Computed values

At the DFT (r2SCAN) level, BaCa6Mg6 in #71 shows an optical reflectivity R at 450 nm of 60 %, an optical reflectivity R at 550 nm of 66 %, an optical reflectivity R at 633 nm of 76 % and an optical reflectivity R at 650 nm of 77 %.